Within r2SCAN, intermetallic TiNiZnIn (space group F-43m, #216) is found to have a colour parameter L* of 72, a redness (a*) of -2, a CIELAB b* of -4 and a CIELAB chroma C* of 5.
Within r2SCAN, Ba<sub>2</sub>In<sub>3</sub>Ga<sub>4</sub>Ge (barium indium gallium germanide) (space group P-4m2, #115) is found to have a colour parameter L* of 81, a redness (a*) of 1, a CIELAB b* of -2 and a CIELAB chroma C* of 2.
Within r2SCAN, intermetallic Ca<sub>2</sub>MgAg (space group P4/mmm, #123) is found to have a colour parameter L* of 81, a redness (a*) of 7, a CIELAB b* of 1 and a CIELAB chroma C* of 7.
intermetallic La<sub>4</sub>Ag<sub>2</sub>Au<sub>5</sub> (space group P2/m, #10) was studied in r2SCAN, where its colour parameter L* equals 79, its redness (a*) equals 1, its CIELAB b* equals 11 and its CIELAB chroma C* equals 11.
Within r2SCAN, intermetallic V<sub>2</sub>WCr<sub>3</sub> (space group Cmmm, #65) is found to have a colour parameter L* of 81, a redness (a*) of -2, a CIELAB b* of 0.00 and a CIELAB chroma C* of 2.
intermetallic MoCrCoIr (space group Pmmm, #47) was studied in r2SCAN, where its colour parameter L* equals 85, its redness (a*) equals -1, its CIELAB b* equals 0.00 and its CIELAB chroma C* equals 1.
Ag<sub>2</sub>TeO<sub>4</sub> (space group C2/m, #12) was studied in r2SCAN, where its colour parameter L* equals 50, its redness (a*) equals 2, its CIELAB b* equals 0.00 and its CIELAB chroma C* equals 2.
Within r2SCAN, intermetallic Pd<sub>8</sub>Cu<sub>2</sub>Au<sub>3</sub> (space group P2/m, #10) is found to have a colour parameter L* of 82, a redness (a*) of 1, a CIELAB b* of 4 and a CIELAB chroma C* of 4.
Within r2SCAN, Ca12Ag6In (space group Im-3) is found to have a colour parameter L* of 85, a redness (a*) of -1, a CIELAB b* of 6 and a CIELAB chroma C* of 6.
Within r2SCAN+rVV10, BaVP (space group P4/nmm) is found to have a colour parameter L* of 67, a redness (a*) of 3, a CIELAB b* of 6 and a CIELAB chroma C* of 6.
intermetallic FeNiIr<sub>4</sub>Ga<sub>2</sub> (space group P4/mmm, #123) was studied in r2SCAN, where its colour parameter L* equals 79, its redness (a*) equals 1, its CIELAB b* equals -2 and its CIELAB chroma C* equals 3.
CuCo<sub>3</sub>Pd<sub>2</sub>Se<sub>8</sub> (copper cobalt palladium selenide) (space group R3m, #160) was studied in r2SCAN, where its colour parameter L* equals 75, its redness (a*) equals 0.00, its CIELAB b* equals 2 and its CIELAB chroma C* equals 2.
intermetallic Ca<sub>4</sub>Mg<sub>3</sub>Cu (space group P4/mmm, #123) was studied in r2SCAN, where its colour parameter L* equals 80, its redness (a*) equals 4, its CIELAB b* equals 0.00 and its CIELAB chroma C* equals 4.
Within r2SCAN, intermetallic HfCoAl (space group P-62m, #189) is found to have a colour parameter L* of 80, a redness (a*) of -3, a CIELAB b* of 4 and a CIELAB chroma C* of 5.
Within r2SCAN, TiPt2Zn (space group Pmmn) is found to have a colour parameter L* of 78, a redness (a*) of 1, a CIELAB b* of 3 and a CIELAB chroma C* of 3.
La2MgAlN (space group P4/mmm) was studied in r2SCAN, where its colour parameter L* equals 76, its redness (a*) equals 0.00, its CIELAB b* equals 1 and its CIELAB chroma C* equals 1.